DFT results

cubic RbCu$_3$TiSe$_4$ (rubidium copper titanium selenide) in P-43m | r2SCAN+rVV10 | cell volume V (9 atoms) 228.9 Å³ | volume per atom 25.43 Å³
IrRhCu2 in P3m1 | PET-OMat-S (machine-learned potential) | cell volume V 53.30 Å³ | number of formula units Z 1
orthorhombic NaCaP (sodium calcium phosphide) in Pnma | PBEsol | cell volume V 268.1 Å³ | number of formula units Z 4
tetragonal intermetallic Ta$_4$FeGa in P4/mcc | r2SCAN | cell volume V (Z = 2) 196.6 Å³ | volume per atom 16.38 Å³
VS3 in Pnnm | r2SCAN | cell volume V (Z = 4) 302.2 Å³
LaZn3As3 in P63/mmc | r2SCAN | cell volume V 315.0 Å³ | number of formula units Z 2
trigonal intermetallic Hf$_2$MoWFe$_8$ in P3m1 | PET-OMat-S (machine-learned potential) | cell volume V 155.8 Å³ | number of formula units Z 1
cubic intermetallic Li$_2$PtSn in F-43m | PET-MAD-S 1.6 (machine-learned potential) | cell volume V 250.4 Å³ | number of atoms in the cell 16 | volume per atom 15.65 Å³
NbCoGe in F-43m | PBEsol | cell volume V 179.6 Å³ | number of atoms in the cell 12
tetragonal Y$_2$S (yttrium sulfide) in P4/nmm | r2SCAN+rVV10 | cell volume V 153.7 Å³ | number of formula units Z 2 | volume per atom 25.61 Å³
monoclinic Rb$_2$ScNp$_3$O$_{12}$ (rubidium scandium neptunium oxide) in C2/m | r2SCAN+U | cell volume V 642.2 Å³ | number of atoms in the cell 36
RuNiAl2 in P4/mmm | PBE | cell volume V (4 atoms) 51.79 Å³ | volume per atom 12.95 Å³
RbLaSn2O6 in P4/mmm | MACE-MPA-0 (machine-learned potential) | cell volume V 139.9 Å³ | number of formula units Z 1
RbNbO(AsO4)Cl in P4/nmm | r2SCAN | cell volume V 347.4 Å³ | number of formula units Z 2 | volume per atom 19.30 Å³
cubic intermetallic Sc$_2$ZnGa in Fm-3m | OFR2 | cell volume V (Z = 4) 289.3 Å³
monoclinic Cs$_2$LiInI$_4$ (cesium lithium indium iodide) in P2/m | r2SCAN+rVV10 | cell volume V (Z = 1) 355.0 Å³ | volume per atom 44.37 Å³